First-principles data

According to r2SCAN+rVV10, Ge4Sb2Te7 (R-3m, no. 166) has a unit cell volume (hexagonal axes) of 1128 Å³ and a number of atoms in the cell of 39. At the PET-MAD-S 1.6 (machine-learned potential) level, Ta6NbC7 (tantalum niobium carbide) (R-3m, no. 166) shows a unit cell volume (hexagonal axes) of 467.5 Å³ and a number of formula units Z of 3. According to r2SCAN+rVV10, RbTlHfBr6 (rubidium thallium hafnium bromide) (P-31c, no. 163) has a unit cell volume (Z = 2) of 678.4 Å³. At the PBEsol level, YNiAl2 intermetallic (Cmcm, no. 63) shows a unit cell volume (16 atoms) of 277.3 Å³.